Computed values

When triclinic C$_{6}$H$_{8}$N$_{10}$O$_{10}$ in P-1 is calculated with r²SCAN+rVV10, the bulk modulus is 23 GPa.
We ran r²SCAN on orthorhombic CaCo$_{2}$Si$_{3}$ in Cmcm and found that its N(E$_{F}$) is 0.31 per eV per atom.
When orthorhombic EuBr$_{2}$·H$_{2}$O in Pnma is calculated with r²SCAN, the calculated smallest direct band-gap energy E$_{g}$,dir is 1.49 eV.
When fcc Au(100) on top of cubic CaTe(100), fit 2 is calculated with r²SCAN+rVV10, the minimum distance across the interface d$_{min}$ is 2.77 Å and the dipole-induced potential shift at the interface is 1.42 eV.
We ran r²SCAN with spin–orbit coupling on cubic ScCoRuIn in F-43m and found that its orbital magnetic moment of cobalt with spins along [1 −1 1] is 0.058 μB, its orbital magnetic moment of cobalt with spins along [110] is 0.057 μB and its orbital magnetic moment of ruthenium with spins along [110] is 0.002 μB.
When CsYBe2F8 in R32 is calculated with r²SCAN, the electric field gradient V$_{zz}$ at Be is -0.40 ×10²¹ V/m², the Be quadrupolar asymmetry parameter η$_{Q}$ is 0.00, the magnitude of the Be quadrupole coupling constant is 0.510 MHz and the Be NQR frequency ν$_{NQR}$ (highest line) is 0.255 MHz.
We ran r²SCAN+U on orthorhombic Sr$_{6}$Ti$_{3}$MoO$_{14}$ in Pmm2 and found that its C44 is 78.2 GPa, its C55 is 77.6 GPa and its C66 is 91.3 GPa.
We ran r²SCAN on monoclinic Hf$_{2}$Zr$_{4}$In$_{3}$N$_{3}$ in C2/c and found that its orbital-resolved DOS at E$_{F}$ for Hf 5d (eV⁻¹ per Hf atom) is 0.52, its orbital-resolved DOS at E$_{F}$ for Zr 4d (eV⁻¹ per Zr atom) is 0.65, its orbital-resolved DOS at E$_{F}$ for In 5s (eV⁻¹ per In atom) is 0.012, its orbital-resolved DOS at E$_{F}$ for In 5p (eV⁻¹ per In atom) is 0.18 and its orbital-resolved DOS at E$_{F}$ for N 2p (eV⁻¹ per N atom) is 0.053.
We ran HSE on Li on Ga's site next to interstitial Be in wurtzite GaN in P63mc (remark: Li_Ga–Be_i(0) can rearrange into a lower defect; Li_Ga–Be_i(0) is lower with its parts further apart; Li_Ga–Be_i can rearrange into a lower defect) and found that its pair binding energy for Fermi energy at mid-gap (positive if bound) is 3.74 eV, its pair binding energy for Fermi energy at the conduction band edge (positive if bound) is 3.74 eV and its pair binding energy for neutral pair from neutral constituents (positive if bound) is 8.38 eV.
We ran r²SCAN with HSE06 band edges on the TiSb$_{2}$/6H-SiC(000-1) interface (remark: this method failed its lab check) and found that its n-type SBH is 1.17 eV and its p-type SBH is 1.74 eV.
When tetragonal Y$_{2}$O$_{2}$(SeO$_{4}$) in I4$_{1}$/acd is calculated with r²SCAN, the mean onsite force constant of the yttrium atoms is 222 N/m, the mean onsite force constant of the selenium atoms is 885 N/m and the mean onsite force constant of the oxygen atoms is 236 N/m.
We ran r²SCAN+rVV10 on cubic Rb$_{2}$Se(111) on top of orthorhombic LaFeO$_{3}$(110) and found that its work per unit area to separate the interface into two free surfaces is 0.75 J m-2, its minimum distance across the interface d$_{min}$ is 2.82 Å and its dipole-induced potential shift at the interface is 0.16 eV.
We ran r²SCAN on orthorhombic Cd$_{4}$OS$_{3}$ in Pmn2$_{1}$ and found that its E$_{form}$ is -0.89 eV per atom.
We ran r²SCAN on tetragonal HfCuGe$_{2}$ in P4/nmm and found that its root-mean-square displacement of hafnium along the c axis at 298 K is 0.064 Å, its root mean square atomic displacement (Hf, ⊥ c, 298 K) is 0.064 Å, its root-mean-square displacement of copper along the c axis at 298 K is 0.085 Å, its root mean square atomic displacement (Cu, ⊥ c, 298 K) is 0.081 Å, its root-mean-square displacement of germanium along the c axis at 298 K is 0.081 Å and its root mean square atomic displacement (Ge, ⊥ c, 298 K) is 0.070 Å.
We ran a dielectric-dependent hybrid with spin–orbit coupling on NaTa$_{0.75}$Nb$_{0.25}$O$_{3}$/BiGa$_{0.5}$Sc$_{0.5}$O$_{3}$, coherently strained to (001)-oriented NaTa$_{0.75}$Nb$_{0.25}$O$_{3}$ and found that its valence-band edge of NaTa$_{0.75}$Nb$_{0.25}$O$_{3}$ above that of BiGa$_{0.5}$Sc$_{0.5}$O$_{3}$ is -1.135 eV, its calculated E$_{g}$(NaTa$_{0.75}$Nb$_{0.25}$O$_{3}$) is 4.138 eV and its calculated E$_{g}$(BiGa$_{0.5}$Sc$_{0.5}$O$_{3}$) is 3.385 eV.
When monoclinic Sn$_{3}$AsSe$_{2}$ in C2/c is calculated with r²SCAN+rVV10, the E$_{form}$ is -0.29 eV per atom.
When rhombohedral CaAg$_{4}$Sb$_{2}$ in R-3m is calculated with HSE, the minimum optical phonon frequency ω$_{min}$ at the Γ point (imaginary modes negative) is 46.21 cm-1.
When triclinic C$_{4}$H$_{6}$N$_{4}$O$_{3}$S$_{2}$ in P-1 is calculated with r²SCAN, the E$_{g}$ (r2SCAN, no SOC) is 3.54 eV.
We ran r²SCAN+rVV10 on Ni(111) on HfO2(001) (tetragonal zirconia structure) (remark: this method failed a lab check: a work of adhesion's change between two substrates) and found that its reversible work per unit area to separate the interface into two free surfaces is 1.40 J m-2, its work of adhesion (limited to the metal's work of cohesion) is 1.40 J m-2 and its contact angle is 116 deg.
When Sc2CSb in P63/mmc is calculated with r²SCAN+rVV10, the mean atomic volume is 17.9 Å³ per atom.
When monoclinic Bi$_{2}$Ti$_{2}$O$_{7}$ in C2/m is calculated with r²SCAN, the percent a-axis strain at 1% volumetric strain is -0.09, the per cent change in b-axis length for a unit-cell volume change of 1 per cent is 1.11 and the percentage change in lattice constant c for a volume change of 1% is 0.01.
When monoclinic Na$_{2}$Cu$_{2}$ZrS$_{4}$ in C2/m is calculated with r²SCAN, the bulk modulus is 54 GPa.
We ran r²SCAN on MnIrS3 in R-3 and found that its magnitude of the S quadrupole coupling constant is 12.1 MHz and its S NQR frequency ν$_{NQR}$ (highest line) is 6.16 MHz.
When CuAu II is calculated with HSE, the calculated E$_{g}$ is 0.00 eV.